Task: estimate the BLYP result for the (11-20) facet of GaPbIO6 (P312) (5.2-Å-thick slab) (remark: doubtful: it includes the strain energy of another functional's geometry).
Answer: surface energy per unit area 0.7 J m⁻²

Q: What does r2SCAN give for the (101) surface of YbNi2Ge2 (I4/mmm) (ending in half a plane of Yb over Ni)?
A: The surface energy per unit area is 1.5 J m⁻².

Task: estimate the r²SCAN+rVV10 result for the (11-1) surface of Ba2Sr2AsPH2 (P21).
Answer: surface energy per unit area 0.7 J m⁻²

Q: What does r²SCAN+D3(BJ) give for the (110) facet of La8AuZn2 (C2/m) (10.0-Å-thick slab)?
A: The surface energy per unit area is 1.1 J m⁻².

Task: estimate the r²SCAN+rVV10 result for the (100) surface of InAlSb2 (P-4m2).
Answer: surface energy per unit area 0.7 J m⁻²

Task: estimate the r²SCAN+SOC result for the (0001) facet of PdAu2Zn2 (R-3m) (9.5-Å-thick slab) (remark: doubtful: it includes the strain energy of another functional's geometry).
Answer: surface energy per unit area 1.0 J m⁻²

Task: estimate the optB88-vdW result for the (10-10) facet of Ba2MgF6 (P-3m1) (19.9-Å-thick slab) (remark: doubtful: it includes the strain energy of another functional's geometry).
Answer: surface energy per unit area 0.9 J m⁻²

Task: estimate the r²SCAN+rVV10 result for the (211) facet of TaI4 (C2/m).
Answer: surface energy per unit area 0.2 J m⁻²